BiMg8RhSn14O40 (Pm) by HSE -> unit cell volume (Z = 1) 827.5 Å³
CdAlGaSe2Te2 (C2) by MACE-MPA-0 (machine-learned potential) -> unit cell volume (Z = 2) 426.3 Å³
TaNb2WCo8 (P3m1) by HISS -> unit cell volume 145.1 Å³, number of atoms in the cell 12, volume per atom 12.09 Å³
AuAgSc2 (Fm-3m) by GGA-PBE -> unit cell volume (16 atoms) 319.3 Å³
Sr2Cu2Cl (P-6m2) by r²SCAN -> unit cell volume 129.8 Å³, number of atoms in the cell 5
L12 NbCo3 (Pm-3m) by GGA-PBE -> unit cell volume (4 atoms) 47.95 Å³
CuGaTe2 (R-3m) by PET-MAD-S 1.6 (machine-learned potential) -> unit cell volume (hexagonal axes) 272.0 Å³, number of formula units Z 3, volume per atom 22.67 Å³
Ti2Al (P-62m) by MEAM (force field) -> unit cell volume (6 atoms) 101.0 Å³
CdTe by PBE+D4 -> unit cell volume (Z = 4) 281.1 Å³
hawleyite (CdS) by Stillinger-Weber (force field) -> unit cell volume (8 atoms) 198.7 Å³
SrRhIrGe2 (F222) by MACE-MPA-0 (machine-learned potential) -> unit cell volume 394.9 Å³, number of atoms in the cell 20
ZrTi2N3 (P-3m1) by SCAN -> unit cell volume (6 atoms) 61.95 Å³, volume per atom 10.33 Å³